Computed values

formula, space group, method, electronic permittivity, refractive index, birefringence, reflectance below the gap, electronic polarisability [Å³ per formula unit]
hexagonal GaMnLa3Se7, No. 173, hybrid DFT (HSE06), 7.42, 2.72, 0.028, 0.214, 50.0